First-principles data

We ran DFT-PBEsol on IrBiP (space group P21/c, monoclinic) and found that its unit cell volume is 235.3 Å³ and its number of atoms in the cell is 12.
When SmIr2Si2 (space group I4/mmm, tetragonal) is calculated with DFT-r2SCAN, the unit cell volume (10 atoms) is 167.6 Å³.
We ran r2SCAN+U on LiNd3CuHf(SO4)4(TeO3)4 (space group P1, triclinic) and found that its unit cell volume is 619.5 Å³, its number of formula units Z is 1 and its volume per atom is 14.75 Å³.
We ran DFT-HSE06 on InGa4P4Sb (space group R3m) and found that its unit cell volume (hexagonal axes, 30 atoms) is 690.8 Å³.
We ran DFT-r2SCAN on LiCuTiF6 (space group P312, trigonal) and found that its unit cell volume is 97.74 Å³ and its number of atoms in the cell is 9.
When La8RuAu2C (space group P-1) is calculated with DFT-r2SCAN, the unit cell volume is 363.7 Å³, the number of formula units Z is 1 and the volume per atom is 30.31 Å³.
When La3Mg3Ni2 (space group C2/m, monoclinic) is calculated with DFT-r2SCAN, the unit cell volume (Z = 2) is 403.8 Å³.
When Ba2ZnSO6 (space group Fm-3m, cubic) is calculated with DFT-PBE, the unit cell volume (Z = 4) is 500.3 Å³.
When AgPt (space group P4/mmm) is calculated with PET-OMAD-S (machine-learned potential), the unit cell volume is 31.31 Å³ and the number of atoms in the cell is 2.
When perovskite RbMnF3 (space group Pm-3m) is calculated with DFT-r2SCAN, the unit cell volume (5 atoms) is 75.44 Å³ and the volume per atom is 15.09 Å³.
We ran r2SCAN+U on SrCu3Mn4O12 (space group Im-3, cubic) and found that its unit cell volume is 381.2 Å³, its number of formula units Z is 2 and its volume per atom is 9.530 Å³.
When Mg3ZnSeS2Te (space group C2, monoclinic) is calculated with DFT-PBEsol, the unit cell volume is 793.8 Å³ and the number of atoms in the cell is 32.
We ran bond-order (force field) on Cd2ZnTe3 (space group Imm2, orthorhombic) and found that its unit cell volume is 380.0 Å³ and its number of atoms in the cell is 12.
When InGaAs2 (space group Cmmm, orthorhombic) is calculated with r2SCAN+D4, the unit cell volume is 1274 Å³, the number of atoms in the cell is 48 and the volume per atom is 26.53 Å³.
We ran PET-OMat-S (machine-learned potential) on KTlCl4 (space group I41/a, tetragonal) and found that its unit cell volume is 800.1 Å³ and its number of formula units Z is 4.
We ran DFT-r2SCAN on Sc3O3(BO3) (space group Cm, monoclinic) and found that its unit cell volume is 224.0 Å³ and its number of formula units Z is 2.